Computed values

We ran r2SCAN-L on monoclinic LiCuAl2Se2S2 (No. 5) and found that its formation energy is -1.07 eV per atom.
We ran RPBE on the (001) surface of Hf5Sb9 (P4/n) (slab: large) and found that its adsorption energy of F by RPBE is -0.832 eV.